PBE+D3 gives hexagonal B1 Ga1 N1 Sb1 (P-6m2) a volume of the conventional unit cell (Z = 1) of 73.09 Å³ and a volume per atom of 18.27 Å³.
r2SCAN gives cubic CsSrBr3 a volume of the conventional unit cell (5 atoms) of 212.3 Å³.
r2SCAN gives La4BiTe3 (I4/mmm) a volume of the conventional unit cell (Z = 2) of 558.9 Å³.
PBEsol predicts that orthorhombic Cd1 Mg1 Se1 Te1 (Pmm2) has a volume of the conventional unit cell of 121.5 Å³, a number of atoms in the cell of 4 and a volume per atom of 30.37 Å³.